DFT results

crystal, space group, theory, result
CaCdF4, P4/mmm, PET-MAD-S 1.6 (machine-learned potential), unit-cell volume (6 atoms) 79.38 Å³
BaMgAg2, #63, r²SCAN, volume of the unit cell (Z = 4) 445.4 Å³
CaSrAgGa, #216, MS2, volume of the unit cell 433.1 Å³; number of formula units Z 4
YTiO2S, #123, MACE-MPA-0 (machine-learned potential), cell volume 73.23 Å³; number of formula units Z 1